Within r2SCAN+rVV10, CaY2Te2Se2 [P2/m, no. 10] is found to have a distance between the nearest yttrium and selenium atoms of 2.81 Å, a distance between the nearest calcium and selenium atoms of 2.88 Å and a distance between the nearest yttrium and tellurium atoms of 3.08 Å.

Cu2CdGeSe3S [Cm, no. 8] was studied in DFT-r2SCAN, where its electron effective mass at 13° from the normal to the ab plane equals 0.072 m_e, its m_e* along b equals 0.088 m_e and its electron effective mass along a direction 13° from [100] equals 0.090 m_e.

C18H20N2Se2 [P-1, no. 2] was studied in r2SCAN+rVV10, where its modulus of rigidity (G) equals 5.4 GPa, its elastic modulus (E) equals 14.0 GPa, its Poisson's coefficient ν equals 0.31, its crystallographic density D_x equals 1.75 g/cm^3, its inverse volume compressibility equals 11.0 GPa and its Ranganathan–Ostoja-Starzewski anisotropy index equals 3.9.

MgNiSiO4 olivine (at 300 K) was studied in r2SCAN+U, where its median velocity of phonons carrying heat along the best-conducting direction equals 3.2 km/s and its κ-weighted median phonon lifetime for transport along the most conductive direction equals 9.2 ps.

Fe5S8 [P4332] was studied in r2SCAN+rVV10, where its magnetic moment equals 0.35 μB per atom.

Within DFT-r2SCAN, FeCoAl2 [I4/mmm] is found to have a number of 3d electrons per iron atom in filled states of 7.0, an E_F-referenced center of mass of the occupied Fe 3d partial DOS of -2.37 eV, a number of 3d electrons per cobalt atom in filled states of 8.0, an E_F-referenced center of mass of the occupied Co 3d partial DOS of -1.99 eV, a number of 3p electrons per aluminum atom in filled states of 2.4 and an E_F-referenced center of mass of the occupied Al 3p partial DOS of -4.30 eV.

the W-Cr-Mn compound WCrMn4 [F-43m, no. 216] was studied in DFT-r2SCAN, where its mean density of states in a window of roughly ±0.4 eV centred on E_F equals 1.292 states/eV per atom.

Ta5N6(10-10)/CaMoO4(001) was studied in r2SCAN+rVV10, where its minimum atom–atom distance between film and substrate equals 1.93 Å and its interfacial dipole energy equals -0.335 eV.

Within GAM, Ti2TaNbCo2Al10 [I4/mmm, no. 139] is found to have a mean atomic volume of 14.9 Å³ per atom.

Within r2SCAN+rVV10 shifted to the HSE06 gap, the silver copper mercury iodide AgCuHgI4 [P222, no. 16] is found to have a refractive index n along [100] at λ = 589 nm of 2.68, an index of refraction for b-polarized light (589 nm) of 2.48 and a refractive index n_c at 589 nm of 2.63.

Positive charge carriers (holes) in orthorhombic gallium sesquiselenide [Imm2, no. 44] was studied in r2SCAN+SOC (remark: The undoped crystal's own electrons and holes change the coefficient by 10 μV/K or more up to 10¹⁸ per cm³ at 900 K, and the second set's often at heavier doping and lower temperature too. Those values hang on the gap, and on giving electrons and holes the same relaxation time. r2SCAN usually makes a gap too narrow. HSE06 gives these bands a gap of 1.61 eV), where its thermoelectric power at 600 K and a carrier density of 1e+18 cm⁻³ equals 637 μV K⁻¹, its thermoelectric power at 600 K and a carrier density of 1e+19 cm⁻³ equals 439 μV K⁻¹, its thermoelectric power at 600 K and a carrier density of 1e+20 cm⁻³ equals 245 μV K⁻¹ and its thermoelectric power at 600 K and a carrier density of 1e+21 cm⁻³ equals 76 μV K⁻¹.

La on Pb's site in Pb2(SO4)F2 [C2/c] (in the growth that favours it most) was studied in r2SCAN with HSE06 band edges (remark: further charges may be stable), where its defect formation energy of the +1 charge state for E_F at the valence band edge equals -2.05 eV.